Computed values

| Compound | Space group | Method | Result |
|---|---|---|---|
| HoTeI | Pmmn, #59 | r2SCAN+D4 | unit-cell volume (Z = 2) 229.1 Å³ |
| zincblende AlP | F-43m, #216 | GFN1-xTB (tight binding) | unit-cell volume 172.0 Å³; number of atoms in the cell 8 |
| Al2InScO6 | P-3m1, #164 | HISS | unit-cell volume (Z = 1) 104.4 Å³ |
| Zn6CuPt | R-3m, #166 | DFT-r2SCAN | unit-cell volume (hexagonal axes) 326.6 Å³; number of formula units Z 3 |
| YNi2Rh3 | Cmmm | rSCAN | unit-cell volume 183.0 Å³; number of formula units Z 2; volume per atom 15.25 Å³ |
| SbF3 | Ama2, #40 | vdW-DF3-opt2 | unit-cell volume 254.1 Å³; number of formula units Z 4; volume per atom 15.88 Å³ |
| Sc4Ba3O9 | R-3, #148 | DFT-PBE | unit-cell volume (hexagonal axes, Z = 3) 704.6 Å³; volume per atom 14.68 Å³ |
| C15 Cr2Nb | Fd-3m, #227 | DFT-PBE | unit-cell volume 334.3 Å³; number of formula units Z 8 |
| FeAg7F12 | R-3, #148 | r2SCAN+U | unit-cell volume (hexagonal axes) 868.2 Å³; number of atoms in the cell 60; volume per atom 14.47 Å³ |
| SnAc3KS7 | P6_3, #173 | r2SCANh | unit-cell volume 636.2 Å³; number of formula units Z 2 |
| SnZrHf2Se8 | P3m1, #156 | HSE06+D3(BJ) | unit-cell volume (12 atoms) 287.6 Å³ |
| Pa2GeO6 | P-1 | r2SCAN+rVV10 | unit-cell volume (Z = 4) 504.7 Å³ |
| MgV3O(PO4)3 | P21/m | r2SCAN+U | unit-cell volume 466.4 Å³; number of atoms in the cell 40; volume per atom 11.66 Å³ |
| Zr2AlN | P63/mmc | PET-OMat-S (machine-learned potential) | unit-cell volume 132.6 Å³; number of atoms in the cell 8 |
| CdMgTe2 | Pmn2_1, #31 | BLYP | unit-cell volume (8 atoms) 298.4 Å³; volume per atom 37.30 Å³ |
| cubic SrF2 | Fm-3m, #225 | DFT-r2SCAN | unit-cell volume (12 atoms) 194.8 Å³ |